DFT results

Pd2Pt8Sb [C2/m] by DFT (r2SCAN) -> Sb 5p electron count per atom (filled states) 3.0, mean energy of the filled antimony 5p states measured from the Fermi level -5.92 eV
KCu3O2(AsO4)2 [C2/m] by DFT (r2SCAN) -> As 4p electron count per atom (filled states) 1.2, arsenic 4p band centre (filled states only, valence band top at zero) -5.24 eV, O 2p electron count per atom (filled states) 4.9, oxygen 2p band centre (filled states only, valence band top at zero) -3.40 eV